Computed values

PdAg2Cl6 [P312, No. 149] by DFT-r2SCAN => magnetic moment per formula unit 0.00 μB
NbSCl [R3m, No. 160] by r2SCAN+rVV10 => magnetic moment per formula unit 0.00 μB
AlTaB [Cmcm, No. 63] by DFT-r2SCAN => magnetic moment per formula unit 0.00 μB
ZnCu2SiS4 [Pmn2_1, No. 31] by r2SCANh => magnetic moment per formula unit 0.00 μB
Ga36AsN35 [P3m1, No. 156] by DFT-r2SCAN => magnetic moment per formula unit 0.00 μB
Sc2GeSb2S8 [C2/m] by HSE06+D3 => magnetic moment per formula unit 0.00 μB
MgK2SiTe2S2 [P-42_1m, No. 113] by DFT-r2SCAN => magnetic moment per formula unit 0.00 μB
YW3B2 [P6/mmm] by DFT-PBE => magnetic moment per formula unit 0.00 μB